Simulation summary

## zirconium oxide Zr₃O (R3̄c)
r2SCAN+D3(BJ)-ATM results
unit-cell volume (hexagonal axes): 427.8 Å³
number of formula units Z: 6

## strontium iron oxide Sr₃Fe₂O₆ (Imm2)
r2SCAN+U results
unit cell volume (22 atoms): 301.4 Å³
volume per atom: 13.70 Å³